Computed values

Crystal  Space group  Functional  Result
La6SiBi2Te3  C2/m  r²SCAN+rVV10  band centre from the Fermi level (filled shells, Bi 6s) -10.77 eV; electrons per atom (filled shells, Bi 6p) 3.7; band centre from the Fermi level (filled shells, Bi 6p) -2.22 eV; electrons per atom (filled shells, Te 5s) 1.6; band centre from the Fermi level (filled shells, Te 5s) -11.93 eV; electrons per atom (filled shells, Te 5p) 4.5
CuSn2Sb3  Cc, no. 9  r²SCAN+rVV10  band centre from the Fermi level (filled shells, Sb 5s) -9.87 eV; electrons per atom (filled shells, Sb 5p) 3.5; band centre from the Fermi level (filled shells, Sb 5p) -3.32 eV
antiperovskite Sm3TlC  -  r2SCAN  band centre from the Fermi level (filled shells, C 2p) -1.79 eV
ThSbTe  P4/nmm, no. 129  r²SCAN+rVV10  band centre from the Fermi level (filled shells, Sb 5p) -3.45 eV; electrons per atom (filled shells, Te 5s) 1.7; band centre from the Fermi level (filled shells, Te 5s) -12.24 eV; electrons per atom (filled shells, Te 5p) 4.4; band centre from the Fermi level (filled shells, Te 5p) -3.93 eV
USb  R-3m  r²SCAN+rVV10  band centre from the Fermi level (filled shells, Sb 5p) -2.41 eV
Y20Ge12C  P2/m, no. 10  r2SCAN  band centre from the Fermi level (filled shells, C 2p) -2.05 eV
Sc4SnC2Bi  P-6m2, no. 187  r2SCAN  band centre from the Fermi level (filled shells, C 2p) -2.27 eV; electrons per atom (filled shells, Bi 6s) 1.8; band centre from the Fermi level (filled shells, Bi 6s) -11.44 eV; electrons per atom (filled shells, Bi 6p) 3.6; band centre from the Fermi level (filled shells, Bi 6p) -3.22 eV
La4Cu5As8  Amm2, no. 38  r2SCAN  band centre from the Fermi level (filled shells, As 4s) -10.99 eV; electrons per atom (filled shells, As 4p) 3.7; band centre from the Fermi level (filled shells, As 4p) -3.19 eV
Y5AsSe5  C2/m, no. 12  r²SCAN+rVV10  band centre from the Fermi level (filled shells, Se 4p) -4.30 eV
Sn6AsTe3S2  C2/m, no. 12  r²SCAN+rVV10  band centre from the Fermi level (filled shells, S 3p) -3.52 eV
Y4P2Te  R-3m, no. 166  r²SCAN+rVV10  band centre from the Fermi level (filled shells, Te 5p) -3.83 eV
Ag5AsS5  C2/m, no. 12  r2SCAN  band centre from the Fermi level (filled shells, S 3p) -3.55 eV